Calculated properties

Within a learned potential, on slabs that it relaxed and DFT didn't, monoclinic Nd₅GaGe₂O₁₃ [P2₁/m] is found to have an area-weighted surface energy of the Wulff shape (MLIP-relaxed slabs, no DFT relaxation) of 1.34 J m-2, an area fraction of the dominant facet family in the Wulff shape (MLIP-relaxed slabs, no DFT relaxation) of 17 %, a flatness of the equilibrium crystal shape from slabs relaxed with a machine-learning potential rather than DFT of 1.1, an equilibrium crystal shape (ECS) elongation from MLFF-relaxed slabs without DFT relaxation of 1.11 and a sphericity Ψ of the Wulff construction from slabs optimized with a machine-learned interatomic potential and not with DFT of 0.94.